Calculated properties

RhRu7 (space group Fm-3m) was studied in PBEsol, where its unit cell volume equals 428.2 Å³ and its number of formula units Z equals 4. SnCdMgGeO6 (space group R3) was studied in SevenNet-0+D3(BJ) (machine-learned potential), where its unit cell volume (hexagonal axes) equals 345.8 Å³, its number of formula units Z equals 3 and its volume per atom equals 11.53 Å³. Within PBE, KRb3Cl4 (space group Pm-3m) is found to have a unit cell volume of 292.8 Å³ and a number of formula units Z of 1. SnNbTi2 (space group Ama2) was studied in r2SCAN+D3(BJ), where its unit cell volume equals 284.5 Å³, its number of atoms in the cell equals 16 and its volume per atom equals 17.78 Å³. Ag3Te2 (space group P-421m) was studied in r²SCAN, where its unit cell volume equals 262.6 Å³ and its number of formula units Z equals 2. Within PET-OMat-S (machine-learned potential), Ca2AgZn (space group P4/mmm) is found to have a unit cell volume of 102.0 Å³ and a number of atoms in the cell of 4. Au2Li (space group Cmmm) was studied in PBEsol (remark: doubtful), where its unit cell volume (Z = 2) equals 101.8 Å³. Ba2InRuO6 (space group Fm-3m) was studied in r²SCAN, where its unit cell volume (Z = 4) equals 554.8 Å³. Within PBEsol, HfZnMgO4 (space group Imma) is found to have a unit cell volume of 324.1 Å³ and a number of atoms in the cell of 28. Mg2Si2PSb3 (space group C2) was studied in r²SCAN, where its unit cell volume equals 440.3 Å³, its number of formula units Z equals 2 and its volume per atom equals 27.52 Å³. Within LDA, Ga4AsSb3 (space group Cm) is found to have a unit cell volume (16 atoms) of 427.1 Å³. GaB2N2As (space group P3m1) was studied in PET-OMAD-S (machine-learned potential), where its unit cell volume (6 atoms) equals 61.76 Å³.